r2SCAN+rVV10 and r2SCAN predicts that MgHgZn2Se4 (space group I-42m) has an effective LO phonon energy ħω_LO of 23 meV.
r2SCAN+rVV10 and r2SCAN gives ordered Mg0.4Cd0.6Se (space group I-4m2) an effective LO phonon energy ħω_LO of 29 meV.